formula  space group  theory  electrons' onset of fast impact ionisation by G0W0 [eV]  computed band gap by G0W0, as the ionisation rates use it [eV]  holes' onset of fast impact ionisation by G0W0 [eV]  lifetime of electrons 15 eV above the conduction bottom by G0W0 [fs]
Mg$_4$HfN$_4$  I$\bar{4}$  G0W0@r²SCAN  6.6  2.40  12.2  0.71